{"compound": "hexagonal Ti2NiSb2", "space_group": "P6_3/mmc, #194", "method": "r²SCAN", "plasma energy ħω_p [eV]": 1.60, "rms Fermi velocity ⟨v_F²⟩^(1/2) [×10⁵ m/s]": 2.12, "ρ_0 × λ [×10⁻¹⁶ Ω m²]": 44.1, "minimum plasma frequency [eV]": 1.41, "max. plasma freq. [eV]": 1.94, "product of bulk resistivity and mean free path (ρ_0λ) along the optimal axis [×10⁻¹⁶ Ω m²]": 32.0}